Simulation summary

ZrTi3Ni4Ge4 (P-43m); r2SCAN meta-GGA; unit cell volume (12 atoms): 183.6 Å³; volume per atom: 15.30 Å³
C$_{4}$Ta$_{3}$Ti (Pmmm, No. 47); DFT-LDA; unit cell volume (Z = 1): 84.21 Å³; volume per atom: 10.53 Å³
GaSiO2(BO3) (P21/c); r2SCAN meta-GGA; unit cell volume (32 atoms): 369.0 Å³
NbW2CN2 (Cm); r2SCAN+D3(BJ)-ATM; unit cell volume (12 atoms): 124.9 Å³